Sr5Co2F16 (Ccce) by r2SCAN+U -> mean Bader atomic volume of strontium 16.6 Å3, mean Bader atomic volume of cobalt 7.1 Å3, mean Bader atomic volume of fluorine 14.6 Å3